DFT results

Q: What does r2SCAN give for PdAgSn4 (P4/mmm)?
A: The cell volume V is 144.5 Å³, the number of atoms in the cell is 6 and the volume per atom is 24.09 Å³.

Q: What does optPBE-vdW give for KTe (P63/mmc)?
A: The unit-cell volume is 338.5 Å³, the number of atoms in the cell is 8 and the volume per atom is 42.32 Å³.